Computed values

r²SCAN gives GdZnAsO [#129] an E_f of -2.0 eV per atom.

PET-OMat-S (machine-learned potential) predicts that Cr6SnGe [#164] (superlattice period 2 + 2) has an E_f of 0.2 eV per atom.

MACE-MPA-0 (machine-learned potential) gives CdPbAs2 [Ama2] an E_f of 0.0 eV per atom.

r²SCAN gives ScMg4 [R-3m] an E_f of 0.0 eV per atom.

r2SCAN+rVV10 predicts that SrPu4S8 [#12] has an E_f of -1.9 eV per atom.

PBEsol gives CuAgGaAlO4 [I-4] an E_f of -1.5 eV per atom.

r2SCAN+rVV10 predicts that Cs2RbBr3 [#164] has an E_f of -2.0 eV per atom.

r2SCAN+SOC predicts that Sc2AlGaN4 [C2/m] has an E_f of -1.4 eV per atom.

HSE06 gives defect chalcopyrite zinc gallium sulfide [#82] an E_f of -0.9 eV per atom.

r²SCAN gives YSc2In3 [P4/mmm] an E_f of -0.5 eV per atom.

r²SCAN gives HfTiC2 [#166] an E_f of -1.0 eV per atom.

LDA gives Ba2Pd2SeS3 [#5] (remark: doubtful: it includes the strain energy of another functional's geometry) an E_f of -1.3 eV per atom.

r²SCAN gives Y2RhCu [P4/mmm] an E_f of -0.5 eV per atom.

r2SCAN+rVV10 predicts that InAl3BAs5 [#160] (remark: doubtful: it includes the strain energy of another functional's geometry) has an E_f of -0.3 eV per atom.

r²SCAN gives Ni5Pt2Sb [#69] an E_f of -0.1 eV per atom.

PBEsol predicts that Zn2ZrO4 [#55] has an E_f of -2.2 eV per atom.